DFT results

[r2SCAN with HSE06 band edges] hexagonal CuY3GeSe7 in #173, substitutional zirconium on the yttrium site, defect formation energy minimized over growth conditions: defect formation energy with EF halfway between the VBM and CBM = 0.86 eV
[r2SCAN with HSE06 band edges] tetragonal CuCaN in #131, substitutional cobalt on the copper site, defect formation energy minimized over growth conditions (remark: further charges may be stable): defect formation energy with EF halfway between the VBM and CBM = 0.05 eV